Calculated properties

We ran MACE-MPA-0 (machine-learned potential) on Sr2PdAg (Fm-3m) and found that its volume of the conventional unit cell is 451.6 Å³, its number of atoms in the cell is 16 and its volume per atom is 28.23 Å³.

We ran DFT (r2SCAN) on YIr3C (Pm-3m) and found that its cell volume V (5 atoms) is 73.45 Å³.